Computed values

* SrNi2As4 (space group I4/mmm): r2SCAN maximum phonon frequency ω$_{max}$ at the Gamma point (no NAC) 273 1/cm, wavenumber of the softest optical phonon 45 1/cm, Sr vibrational wavenumber (in phase with its own images) 76 1/cm